With DFT (r2SCAN), we obtain for monoclinic Pd4AuB [C2/m] a logarithmic moment ω_log of the Eliashberg spectral function at the r2SCAN level of 13.2 meV and a λ⟨ω²⟩ of 76 meV². With DFT (r2SCAN), we obtain for hexagonal TiVMoB6 [P6mm] a logarithmic moment ω_log of the Eliashberg spectral function at the r2SCAN level of 34.8 meV, a λL (clean limit, r2SCAN) of 46 nm, a clean-limit coherence length (r2SCAN) of 166 nm, a superconducting gap variation over the Fermi surface (r2SCAN) of 81 % and an electron–phonon coupling constant times mean square phonon energy in r2SCAN of 1169 meV².